Calculated properties

According to HSE06 hybrid DFT, a random solid solution of BaAgBi0.733P0.267 in #194 has a gaps to the conduction edge at other points (M) of 0.47 eV.
According to r2SCAN meta-GGA, trigonal TiV3Al2C2 in #156 has a reflectance (450 nm) of 47 %, a reflectance (550 nm) of 47 %, a reflectance (633 nm) of 45 % and a reflectance (650 nm) of 46 %.
According to r2SCAN meta-GGA, tetragonal Nb2Ir2InSb in #122 has a shear modulus of 74.6 GPa, a Young's modulus of 197 GPa, a Poisson ratio of 0.32, a density of 11.2 g/cm³, a hydrostatic bulk modulus of 184 GPa and a universal anisotropy index of 0.02.
According to HSE06 hybrid DFT, the H_i defect in orthorhombic MgHg2S3 in #36 has a transition level above valence band (+1/0) of 1.74 eV and a transition level below conduction band (+1/0) of 0.01 eV.
According to r2SCAN+U, NdDyCr2O8 in F222 has an effective density of valence states at 300 K of 6.5e+20 per cm³, a distance to the next valence band of its spin of 0.01 eV and a distance to the valence top of the other spin of 2.13 eV.
At the r2SCAN+rVV10 level, tetragonal Cs2AuHgCl in #129 shows an electron mass (in the ab plane) of 0.23 m_e and an electron mass (along c) of 4.0 m_e.
At the r2SCAN meta-GGA level, Tl2Pd2US4 in C2/m shows a formation energy of -0.87 eV per atom.
According to r2SCAN+U, triclinic MgNb4VO12 in #1 has an electron density of states mass of 3.4 m_e, an effective density of conduction states at 300 K of 1.6e+20 per cm³, a distance to the next conduction band of its spin of 0.01 eV, a hole density of states mass of 23 m_e, an effective density of valence states at 300 K of 2.8e+21 per cm³ and a distance to the next valence band of its spin of 0.01 eV.
At the r2SCAN+rVV10 level, P-3m1 PtTe2(0001) on Pbam Pb3O4(110) shows a shortest distance across of 3.11 Å and an interface dipole of 0.203 eV.
According to r2SCAN meta-GGA, tetragonal AgZnVO4 in #82 has an elastic constant (C11) of 80.0 GPa, an elastic constant (C12) of 48.8 GPa, an elastic constant (C13) of 59.7 GPa, an elastic constant (C33) of 82.8 GPa, an elastic constant (C44) of 16.7 GPa and an elastic constant (C66) of 16.1 GPa.
At the r2SCAN+U level, tetragonal CrZrSnO6 in #102 (at 600 kelvin) shows a frequency below which heat is carried (50%) of 86 cm-1 and a frequency below which heat is carried (90%) of 226 cm-1.
According to DFT (PBEsol), rhombohedral MgY2HfO6 in #148 has a bulk modulus of 112 GPa.
According to r2SCAN meta-GGA, Ir3ZnGa2 in P4/mmm has an electrons per atom (filled shells, Ir 5d) of 8.2, a band centre from the Fermi level (filled shells, Ir 5d) of -3.08 eV, an electrons per atom (filled shells, Zn 3d) of 10, a band centre from the Fermi level (filled shells, Zn 3d) of -7.29 eV, an electrons per atom (filled shells, Ga 4s) of 1.0 and a band centre from the Fermi level (filled shells, Ga 4s) of -8.43 eV.
At the r2SCAN+U level, KNaMnSi4O10 in P-1 shows an electron mass (at 10° from a) of 0.51 m_e, an electron mass (at 19° from [11−1]) of 0.53 m_e and an electron mass (at 19° from [111]) of 0.56 m_e.
According to HSE06+D3, trigonal ScSbTe3 in #156 has a calculated band gap of 0.71 eV.
According to r2SCAN+rVV10 shifted to the HSE06 gap, hexagonal CsK4AgP2 in #194 has a calculated onset above band gap of 0.60 eV, an onset of direct absorption at 10 per μm of 2.23 eV, a direct absorption at 589 nm of 6.0 per μm and an efficiency of an ideal solar cell 0.5 μm thick by direct absorption of 18.5 %.
At the r2SCAN meta-GGA level, Ag3MnS4 in I-42m shows a magnetisation of 0.13 T and a spin polarisation at Fermi level of 96 %.
According to r2SCAN meta-GGA, monoclinic Mn2Pd5Pt5 in #12 has a largest spin moment within a sphere of 4.09 μB.
When MgTe (P63mc) is measured, the static permittivity is 6.1 (β, wurtzite). According to r2SCAN meta-GGA, wurtzite magnesium telluride in #186 has a mean electronic permittivity of 5.00, a mean static permittivity of 7.2, a mean polar phonon of 36 meV and a mean phonon of 20 meV.
According to r2SCAN with HSE06 band edges, interstitial Ba in cubic BaSnO3 in Pm-3m (remark: further charges may be stable) has a transition level above valence band (+1/0) of 2.50 eV and a transition level below conduction band (+1/0) of 0.01 eV.
According to HSE06 hybrid DFT, cubic VPd3 in #221 (uniaxial [111] strain of +1.5%) (remark: not the ground state; doubtful) has a net magnetic moment of 0.54 μB per atom.
At the r2SCAN meta-GGA level, ZrF4 in C2/c (remark: without LO-TO splitting) shows a highest zone-center phonon frequency of 663 cm⁻¹.
At the r2SCAN+rVV10 level, the Te_Cu defect in rhombohedral ScCuO2 (1 out of 7) (remark: doubtful: it includes the strain energy of another functional's geometry) shows a substitution energy of 0.89 eV.
At the r2SCAN+U level, CsRb2PuCl5 in Immm shows an energy above hull of 34 meV/atom and a density of 3.54 g/cm³.